[r2SCAN+rVV10] BaZnCl4 [Pbcn, #60]: Ba RMS displacement per axis at 298 K = 0.131 Å, Zn RMS displacement per axis at 298 K = 0.139 Å, Cl RMS displacement per axis at 298 K = 0.165 Å